* In₇RhGeO₈ (F4̄3m, #216), hole transport: HSE06 + spin-orbit coupling thermopower S with 1e+18 carriers/cm³ at 900 K 878 uV/K, thermopower S with 1e+19 carriers/cm³ at 900 K 681 uV/K, thermopower S with 1e+20 carriers/cm³ at 900 K 482 uV/K, thermopower S with 1e+21 carriers/cm³ at 900 K 281 uV/K
* (S₈)₃(AsBr₃) (R3m, #160): r2SCAN+rVV10 As 4s PDOS per atom integrated over occupied states 1.9, As 4s-band center vs. VBM (occupied states) -10.51 eV, As 4p PDOS per atom integrated over occupied states 2.5, S 3p PDOS per atom integrated over occupied states 4.1, Br 4p PDOS per atom integrated over occupied states 5.2, Br 4p-band center vs. VBM (occupied states) -2.54 eV